* potassium strontium niobium oxide (KSrNb2O6) [No. 123]: r2SCAN meta-GGA unit cell volume (Z = 1) 129.5 Å³
* rock-salt CsBr: PET-OMAD-S (machine-learned potential) unit cell volume (8 atoms) 371.4 Å³
* cerium ruthenium aluminum oxide (Ce2RuAlO6) [No. 123]: DFT (PBEsol) unit cell volume 111.6 Å³, number of formula units Z 1
* scandium aluminum nitride (ScAl3N4) [No. 8]: DFT-LDA unit cell volume 177.1 Å³, number of formula units Z 2
* rubidium iridium oxide (RbIrO3) [No. 194]: r2SCAN meta-GGA unit cell volume 919.8 Å³, number of atoms in the cell 60, volume per atom 15.33 Å³
* MgB10N10 [P3m1]: r2SCAN meta-GGA unit cell volume 130.2 Å³, number of formula units Z 1
* zirconium tantalum titanium boride (ZrTa2TiB4) [No. 25]: PET-MAD-S 1.6 (machine-learned potential) unit cell volume 92.74 Å³, number of formula units Z 1
* marcasite-type FeP2 [Pnnm]: SevenNet-0 (machine-learned potential) unit cell volume 76.25 Å³, number of atoms in the cell 6, volume per atom 12.71 Å³
* LaBO3 [No. 63]: r2SCAN meta-GGA unit cell volume 1870 Å³, number of formula units Z 28
* Zn2AgBO4 [No. 121]: DFT (PBEsol) unit cell volume (16 atoms) 165.9 Å³, volume per atom 10.37 Å³
* Zn4IrCu intermetallic [No. 139]: DFT-LDA unit cell volume 186.0 Å³, number of atoms in the cell 12, volume per atom 15.50 Å³
* potassium sodium indium arsenide (K2NaInAs2) [No. 72]: PET-MAD-S 1.6+D3(BJ) (machine-learned potential) unit cell volume (24 atoms) 678.7 Å³
* SnSi3S6 [R3]: r²SCAN+rVV10 unit cell volume (hexagonal axes, 30 atoms) 645.5 Å³
* titanium sulfide (TiS2) [No. 186]: DFT-LDA unit cell volume (6 atoms) 106.7 Å³, volume per atom 17.78 Å³
* GaHgSSe [No. 187]: rVV10 unit cell volume 222.0 Å³, number of formula units Z 2, volume per atom 27.74 Å³
* barium strontium zirconium oxide (Ba4SrZr5O15) [No. 65]: r²SCAN+rVV10 unit cell volume 731.5 Å³, number of formula units Z 2
* zirconium niobium arsenide (ZrNbAs2) [No. 186]: r2SCAN meta-GGA unit cell volume (8 atoms) 154.4 Å³, volume per atom 19.30 Å³
* barium tin sulfide (BaSn2S5) [No. 56]: BLYP unit cell volume 929.6 Å³, number of atoms in the cell 32, volume per atom 29.05 Å³
* Fe2Pd3Zn intermetallic [No. 123]: HSEsol unit cell volume (Z = 1) 82.26 Å³
* GeBrF [No. 19]: r²SCAN+rVV10 unit cell volume 291.0 Å³, number of formula units Z 4, volume per atom 24.25 Å³
* calcium copper oxide (Ca15CuO16) [No. 119]: r²SCAN0 unit cell volume 831.4 Å³, number of atoms in the cell 64
* Ti2NbSn intermetallic [No. 225]: r2SCAN meta-GGA unit cell volume (Z = 4) 284.1 Å³, volume per atom 17.76 Å³
* Nd5Bi3 intermetallic [No. 193]: r2SCAN meta-GGA unit cell volume (16 atoms) 513.9 Å³
* ruthenium zinc silicide (Ru3ZnSi2) [No. 123]: MACE-MPA-0 (machine-learned potential) unit cell volume 77.95 Å³, number of atoms in the cell 6